Calculated properties

At the r2SCAN+rVV10 level, PdPBr3 (C2/m) shows a hole effective mass at 7° from the normal to the ab plane of 1.1 m_e, a hole eff. mass (b direction) of 3.1 m_e and an effective mass of holes at 7° to the a-axis of 7.0 m_e. At the r²SCAN level, silver phosphate (R3c) shows a m* of holes parallel to the (001) plane of 2.2 m_e and a m_h* (∥ c) of 1.7 m_e. According to r2SCAN+U, Na2Fe(SO4)F3 (P21/m) has an effective mass of holes at 18° to the a-axis of 5.9 m_e, a hole effective mass at 18° from the normal to the ab plane of 14 m_e and a hole eff. mass (b direction) of 14 m_e. According to r²SCAN, ordered PtSe0.25S0.75 (P-4m2) has a m* of holes parallel to the (001) plane of 0.65 m_e and a m_h* (∥ c) of 2.8 m_e. According to r2SCAN+rVV10, Pb2Te3 (C2/c) has an effective mass of holes at 11° to the a-axis of 0.15 m_e, a hole eff. mass (b direction) of 0.40 m_e and a hole effective mass at 11° from the normal to the ab plane of 1.0 m_e. At the r²SCAN level, PdBi2LiO6 (R3) shows a m* of holes parallel to the (001) plane of 7.4 m_e and a m_h* (∥ c) of 17 m_e. According to r²SCAN, Rb3AsF6 (R3) has a m* of holes parallel to the (001) plane of 14 m_e and a m_h* (∥ c) of 21 m_e. According to r²SCAN, CrIn3S6 (R3) has a m* of holes parallel to the (001) plane of 3.5 m_e and a m_h* (∥ c) of 3.7 m_e.